First-principles data

1. CGe8Si5Sn6 in #6: DFT (PBEsol) unit cell volume (Z = 1) 481.9 Å³
2. Cu2LiO4Ta in #15: HSE06 hybrid DFT unit cell volume 382.1 Å³, number of formula units Z 4
3. C12H10Cl2N2S2 in #9: r2SCAN+rVV10 unit cell volume 1268 Å³, number of atoms in the cell 112
4. Cl4MgTl2 in #12: DFT (PBEsol) unit cell volume 362.1 Å³, number of atoms in the cell 14, volume per atom 25.86 Å³